Computed values

formula, symmetry, method, M_tot per f.u. [μ_B]
NiPdFe, I4mm, PBEsol+SOC, 3.75